{"compound": "Y3SbS6", "space_group": "R-3", "method": "r2SCAN+rVV10", "cell volume (hexagonal axes, 60 atoms) [Å³]": 1519, "volume per atom [Å³]": 25.31}
{"compound": "HfTiO4", "space_group": "P2/c", "method": "MACE-MPA-0 (machine-learned potential)", "cell volume [Å³]": 155.9, "number of atoms in the cell": 12}
{"compound": "BaRhZnIn", "space_group": "R3m", "method": "DFT-r2SCAN", "cell volume (hexagonal axes, 12 atoms) [Å³]": 314.3}
{"compound": "BaTlO6I", "space_group": "P312", "method": "r2SCAN-L", "cell volume (Z = 1) [Å³]": 151.0, "volume per atom [Å³]": 16.78}
{"compound": "barium selenide", "space_group": "P63/mmc", "method": "DFT-r2SCAN", "cell volume (4 atoms) [Å³]": 145.1, "volume per atom [Å³]": 36.28}
{"compound": "LiScRhP", "space_group": "F-43m", "method": "DFT-r2SCAN", "cell volume (16 atoms) [Å³]": 220.9}
{"compound": "Fr2NpO4", "space_group": "I4/mmm", "method": "DFT-r2SCAN", "cell volume (14 atoms) [Å³]": 300.3}
{"compound": "Ta7B2C6", "space_group": "P-3m1", "method": "DFT-r2SCAN", "cell volume [Å³]": 321.3, "number of atoms in the cell": 30}
{"compound": "K3PtC2", "space_group": "P-31m", "method": "DFT-r2SCAN", "cell volume [Å³]": 363.1, "number of atoms in the cell": 12}
{"compound": "TiTa2Mo", "space_group": "P4/mmm", "method": "EAM (force field)", "cell volume (4 atoms) [Å³]": 68.98}
{"compound": "PaCl4F", "space_group": "I4/m", "method": "r2SCAN+rVV10", "cell volume [Å³]": 332.8, "number of formula units Z": 2}
{"compound": "Sc3GeC", "space_group": "Pm-3m", "method": "DFT-r2SCAN", "cell volume [Å³]": 87.15, "number of formula units Z": 1, "volume per atom [Å³]": 17.43}
{"compound": "HfTi3O8", "space_group": "P-1", "method": "r2SCAN+rVV10", "cell volume [Å³]": 242.2, "number of formula units Z": 2}
{"compound": "tetragonal Ba122", "method": "MACE-MPA-0 (machine-learned potential)", "cell volume [Å³]": 195.7, "number of formula units Z": 2}
{"compound": "M'-yttrium tantalate", "method": "DFT-PBEsol", "cell volume (12 atoms) [Å³]": 145.1, "volume per atom [Å³]": 12.09}
{"compound": "Ni3Fe", "space_group": "P4/nmm", "method": "EAM (force field)", "cell volume [Å³]": 86.43, "number of formula units Z": 2}
{"compound": "Sn2AsI2", "space_group": "P-3m1", "method": "r2SCAN+rVV10", "cell volume (5 atoms) [Å³]": 160.9}
{"compound": "Mg2PdH4", "space_group": "I4/mmm", "method": "SCAN", "cell volume (14 atoms) [Å³]": 124.8}
{"compound": "CaFe2Si2", "space_group": "Fmmm", "method": "HSEsol", "remark": "doubtful", "cell volume [Å³]": 318.1, "number of formula units Z": 4}
{"compound": "Tl2ThTe3", "space_group": "P63/mcm", "method": "r2SCAN+rVV10", "cell volume (24 atoms) [Å³]": 891.6, "volume per atom [Å³]": 37.15}
{"compound": "Zr4N4At3I", "space_group": "Fmm2", "method": "HSE06+D3", "cell volume (Z = 4) [Å³]": 1215}
{"compound": "ceria (cerium dioxide)", "space_group": "Fm-3m", "method": "PET-OMat-S (machine-learned potential)", "cell volume (Z = 4) [Å³]": 163.1, "volume per atom [Å³]": 13.59}
{"compound": "SrCrO3", "space_group": "P4/mmm", "method": "r2SCAN+U", "cell volume (10 atoms) [Å³]": 111.4}
{"compound": "Al4NP3", "space_group": "P-4m2", "method": "SG4", "cell volume [Å³]": 137.3, "number of formula units Z": 1, "volume per atom [Å³]": 17.16}
{"compound": "Zn2GaAl3O8", "space_group": "Cm", "method": "DFT-PBE", "cell volume (28 atoms) [Å³]": 290.6, "volume per atom [Å³]": 10.38}
{"compound": "Cd2HgSTe2", "space_group": "Imm2", "method": "DFT-PBEsol", "cell volume (Z = 2) [Å³]": 372.4}
{"compound": "tetragonal BTO", "space_group": "P4mm", "method": "DFT-PBEsol", "cell volume [Å³]": 64.06, "number of formula units Z": 1}
{"compound": "La2IrAuZn4", "space_group": "Amm2", "method": "DFT-r2SCAN", "cell volume (16 atoms) [Å³]": 321.6}
{"compound": "Zr2O4(CO2)", "space_group": "P-1", "method": "r2SCAN+rVV10", "cell volume (72 atoms) [Å³]": 901.4, "volume per atom [Å³]": 12.52}
{"compound": "BaCaBiAsO6", "space_group": "R3", "method": "DFT-HSE06", "cell volume (hexagonal axes) [Å³]": 412.8, "number of formula units Z": 3}
{"compound": "Ni2AsO5", "space_group": "I41/amd", "method": "PBE+U", "cell volume [Å³]": 380.2, "number of atoms in the cell": 32}
{"compound": "Cu2TlIn6Bi", "space_group": "P4mm", "method": "DFT-r2SCAN", "cell volume (Z = 1) [Å³]": 249.1}